Calculated properties

compound & symmetry & system & method & remark & result \\
\hline
PtZr$_3$ & Pm-3n, #223 & - & r2SCAN & - & interband part of Im ε(ω) at a photon energy of 0.5 eV 101; interband part of Im ε(ω) at a photon energy of 0.75 eV 66; interband part of Im ε(ω) at a photon energy of 1 eV 38; interband part of Im ε(ω) at a photon energy of 1.25 eV 45; interband part of Im ε(ω) at a photon energy of 1.5 eV 34; interband part of Im ε(ω) at a photon energy of 2 eV 30 \\
CaIr2B2 & Fddd & - & HSE12s & - & theoretical E$_g$ 0.00 eV \\
GaNi$_5$Te$_2$ & I4/mmm, #139 & - & r2SCAN+rVV10 & - & colour parameter L* 83; a* 0.00; CIE 1976 b* coordinate 3; C* 3 \\
HfS$_7$SeSn$_3$ & R3m, #160 & - & r2SCAN & - & V/N 24.0 Å3/atom \\
AgCu$_8$Mg$_3$ & P3m1, #156 & - & r2SCAN & - & density of electronic states at ε$_F$ 0.33 per eV per atom \\
stannite Cu2ZnGeS4 & I-42m & - & HSE06 with spin–orbit coupling & - & 900 K conductivity-to-relaxation-time ratio (undoped) 0.00023 ×10¹⁸ per Ω m s \\
O$_{12}$Te$_3$W & P2, #3 & - & r2SCAN & - & high-frequency dielectric constant ε$_∞$ 4.06; ε$_{ionic}$ 6.35; optical index n 2.01; linear birefringence 0.198; sub-bandgap reflectance 0.113; optical polarizability 25.6 Å³ per formula unit \\
CoCu$_4$Mg$_2$Pt & I4/mmm, #139 & - & SevenNet-l3i5 (machine-learned potential) & not the ground state & V/N 13.5 Å3/atom \\
orthorhombic antiperovskite Ba$_3$GeO & - & - & r2SCAN with spin–orbit coupling & The undoped crystal's own electrons and holes change the coefficient by 10 μV/K or more up to 10¹⁹ per cm³ at 600 K and up to 10²⁰ at 900 K, and the second set's often at heavier doping and lower temperature too. Those values hang on the gap, and on giving electrons and holes the same relaxation time. r2SCAN usually makes a gap too narrow. HSE06 gives these bands a gap of 0.57 eV & 300 K conductivity-to-relaxation-time ratio (undoped) 0.00040 ×10¹⁸ per Ω m s; 600 K conductivity-to-relaxation-time ratio (undoped) 0.086 ×10¹⁸ per Ω m s; 900 K conductivity-to-relaxation-time ratio (undoped) 0.67 ×10¹⁸ per Ω m s \\
C$_{11}$H$_{14}$N$_2$OS & P-1, #2 & - & r2SCAN+rVV10 & - & hull distance 132 meV/atom; cohesive energy of the solid 4.75 eV/atom; ρ 1.38 g cm⁻³ \\
Er$_{2}$CoSi$_{2}$ & C2/m & - & r2SCAN & - & distance between the nearest cobalt and silicon atoms 2.33 Å; distance between the nearest erbium and silicon atoms 2.86 Å \\
GeY$_7$ & P2$_1$/c, #14 & - & r2SCAN & the magnetic order is undecided & total magnetic moment per atom 0.49 μ_B/atom \\
LiNp$_4$O$_{12}$ & P-1, #2 & - & r2SCAN+U & - & spin contribution to the total magnetic moment with SOC 0.91 μB per formula unit \\
Au$_4$HfPd$_7$ & P-1, #2 & - & r2SCAN & - & mean Bader basin volume V$_{Bader}$ of Hf 12.3 Å^3; mean Bader basin volume V$_{Bader}$ of Pd 15.8 Å^3; mean Bader basin volume V$_{Bader}$ of Au 17.6 Å^3 \\
GaAl4P5 & Imm2 & Ga vacancy, in the growth that favours it most & r2SCAN with HSE06 band edges & further charges may be stable & formation energy for E$_F$ in the middle of the band gap 3.67 eV \\
Xe & Im-3m, #229 & under 0.5 GPa pressure & LDA & - & median of the optical transition energies 9.660 eV \\
In$_6$Se$_4$Te$_{11}$ & Cm, #8 & - & r2SCAN+rVV10 & - & theoretical E$_g$ 1.33 eV \\
InSbS & Pbam & - & r2SCAN+rVV10 & - & compression modulus 24 GPa \\
ruthenium aluminide (110)/tungsten carbide-type molybdenum monocarbide (10−10) stack & - & - & r2SCAN+rVV10 & - & work of separation W$_{sep}$ 4.84 J/m²; work of adhesion (capped at twice the metal surface energy) 4.84 J/m²; wetting angle 38 degrees; metal–substrate distance 1.69 Å \\
O$_{10}$ScU$_3$ & P-1, #2 & - & r2SCAN+U & - & compression modulus 128 GPa \\
Hf$_3$N & P6$_3$22, #182 & - & PBEsol with spin–orbit coupling & - & total e–ph coupling constant 0.19; relative contribution of the three lowest phonon branches to λ 27 %; SC transition temperature (Tc) 0.00 K; superconducting critical temperature T$_c$ (anisotropic calculation) 0.00 K; electronic heat capacity coefficient renormalised by electron-phonon coupling 3.2 mJ/(K² mol of formula units); D(E$_F$) including both spins 0.28 per eV per atom \\
BaHgO$_8$Se$_2$ & R-3, #148 & - & r2SCAN & - & 2p orbital population per O atom (occupied states) 4.9; occupied O 2p band center relative to the valence band maximum -2.29 eV \\
B1 CdO & - & +2.4% equibiaxial strain in (001) & PBEsol+D3(BJ) & - & min. optical phonon freq. at Γ (imag. as negative) 206.6 cm^-1 \\
F$_2$NaO$_2$V & P2$_1$, #4 & vacancy on the sodium sublattice & r2SCAN with HSE06 band edges & - & ZPL of the conduction-band-to-defect transition (initial charge state 0) 2.69 eV; Franck–Condon relaxation energy on electron trapping by the 0 charge state 1.71 eV; average phonon energy for electron capture in charge state 0 57 meV; lower bound on the HR factor for electron capture at charge 0 30.2; classical energy barrier to non-radiative electron capture by the defect in charge state 0 0.14 eV; peak emission energy E$_{em}$ for electron capture at charge 0 (if radiative) 0.99 eV \\